Sc3Pd12Cu in No. 123
functional: r²SCAN
EFG tensor eigenvalue Vzz for Cu: -0.49 ×10²¹ V/m²
Cu quadrupolar asymmetry parameter ηQ: 0.00
magnitude of the Cu quadrupole coupling constant: 2.58 MHz
Cu NQR frequency ν_NQR (highest line): 1.29 MHz

Ca2La3 in R-3m
functional: r²SCAN
slope of ln(magnetic moment) vs. ln(volume): 1.58
incompressibility K: 20.2 GPa